Calculated properties

r2SCAN+rVV10 run on NaHF2(01-12) [R-3m] covered by LaGa2(10-11) [P6/mmm] (remark: this method failed a lab check: work of separation) finished: work of separation = 0.47 J/m²
r2SCAN+rVV10 run on Ti(0001) on K-ended KMgF3(001) (cubic perovskite structure) (remark: the interface didn't stay intact) finished: spacing = 2.50 Å